DFT results

## Cd3Zn3S2Se4 in P3m1, no. 156, neutral Cd-on-Zn antisite (next to 3 S and 1 Se), 48-atom cell, chemical potentials of the pure elements
r²SCAN results
energy of formation: -0.01 eV